DFT results

formula  symmetry  theory  result
InAlBi2  I-42d  r²SCAN+rVV10, harmonic  r2SCAN ratio of the top to the bottom of the first phonon gap (1 if gapless) 1.28; r2SCAN zero-point vibrational energy 24.5 meV atom⁻¹; r²SCAN-calculated S_vib at 298 K 176.8 J/(mol K)
cubic Sr₃B₂N₄  Pm-3m, no. 221  r²SCAN  S_vib at 50 K 22.5 J/(mol K); S_vib at 100 K 71.1 J/(mol K); S_vib at 200 K 156.6 J/(mol K); S_vib at 298 K 218.7 J/(mol K); S_vib at 600 K 347.4 J/(mol K); S_vib at 1000 K 451.8 J/(mol K)
orthorhombic La₃Zn₃Al₈  Immm, no. 71  r²SCAN  ΔE_hull 87 meV atom⁻¹; cohesion energy 3.61 eV atom⁻¹; N(E_F) 0.39 per eV per atom; unrenormalized Sommerfeld coefficient γ_0 12.9 mJ/(mol K²); crystal density 4.77 g cm⁻³
cubic Rb₂GdIrO₆  Fm-3m, no. 225  r²SCAN  ΔE_hull 5 meV atom⁻¹; cohesion energy 4.80 eV atom⁻¹; N(E_F) 0.53 per eV per atom; unrenormalized Sommerfeld coefficient γ_0 12.5 mJ/(mol K²); crystal density 6.96 g cm⁻³; formation energy with SOC -1.839 eV atom⁻¹